First-principles data

GGA-PBEsol run on indium(I) selenide (P63/mmc) finished: unit cell volume = 161.3 Å³, number of atoms in the cell = 6
SevenNet-0 (machine-learned potential) run on TlRhCrO6 (P312) finished: unit cell volume = 108.9 Å³, number of atoms in the cell = 9
HSE run on Mo2GaC (P-6m2) finished: unit cell volume = 51.43 Å³, number of formula units Z = 1
LDA run on NiRhPdGa (F-43m) finished: unit cell volume (16 atoms) = 202.6 Å³, volume per atom = 12.66 Å³
r²SCAN run on RbScF4 (Cmcm) finished: unit cell volume = 423.8 Å³, number of formula units Z = 4
r²SCAN run on Na2La2Ag(BO3)3 (Amm2) finished: unit cell volume = 433.2 Å³, number of formula units Z = 2
rev-vdW-DF2 run on TaPtSe4 (P-3m1) finished: unit cell volume (6 atoms) = 133.1 Å³
r²SCAN run on KMg2Zn2Bi3 (R-3m) finished: unit cell volume (hexagonal axes) = 723.4 Å³, number of atoms in the cell = 24